First-principles data

Task: estimate the DFT-r2SCAN result for scheelite-type CaMoO4 in I41/a.
Answer: unit cell volume 310.9 Å³ and number of formula units Z 4

Task: estimate the r²SCAN+D4 result for C2N2O in Cmce.
Answer: unit cell volume 686.2 Å³ and number of formula units Z 8

Q: What does DFT-PBEsol give for Ca2HfS4 in I4/mmm?
A: The unit cell volume is 332.6 Å³ and the number of formula units Z is 2.

Q: What does DFT-PBE give for β-quartz O2Si?
A: The unit cell volume (9 atoms) is 126.2 Å³.

Q: What does r²SCAN+rVV10 give for AgBiIn4Se8 in R3m?
A: The unit cell volume (hexagonal axes) is 1138 Å³, the number of formula units Z is 3 and the volume per atom is 27.09 Å³.

Task: estimate the PET-OMAD-S (machine-learned potential) result for Ag5Cu3 in I4mm.
Answer: unit cell volume (16 atoms) 235.0 Å³

Task: estimate the r²SCAN+D3(BJ)-ATM result for BiGaO3 in R-3.
Answer: unit cell volume (hexagonal axes) 443.6 Å³, number of atoms in the cell 30 and volume per atom 14.79 Å³

Q: What does DFT-r2SCAN give for CeVO3 in Pnma?
A: The unit cell volume (Z = 4) is 237.6 Å³.

Q: What does DFT-r2SCAN give for MgNb8O14 in Pbam?
A: The unit cell volume (46 atoms) is 544.2 Å³.

Task: estimate the GFN1-xTB (tight binding) result for In2Ga2N3As in Pmm2.
Answer: unit cell volume 134.3 Å³, number of atoms in the cell 8 and volume per atom 16.79 Å³

Q: What does r²SCAN+rVV10 give for Ba5Ge2S19Zr5 in P21?
A: The unit cell volume (62 atoms) is 1509 Å³.

Q: What does DFT-r2SCAN give for CuFeMnRuTi2 in P4/nmm?
A: The unit cell volume is 165.7 Å³ and the number of atoms in the cell is 12.

Q: What does DFT-r2SCAN give for ThPd2H2 in P6/mmm?
A: The unit cell volume (Z = 1) is 67.90 Å³.

Q: What does TM give for InIr2Zr in Fm-3m?
A: The unit cell volume (Z = 4) is 273.3 Å³ and the volume per atom is 17.08 Å³.

Task: estimate the DFT-PBEsol result for In2Se6Sn3 in P-31m.
Answer: unit cell volume 293.9 Å³, number of formula units Z 1 and volume per atom 26.72 Å³

Task: estimate the BEEF-vdW result for C2H3AuClN in P21/m (remark: doubtful: it relaxed to a cell whose proportions differ from the given one's by over 8%).
Answer: unit cell volume (Z = 2) 273.9 Å³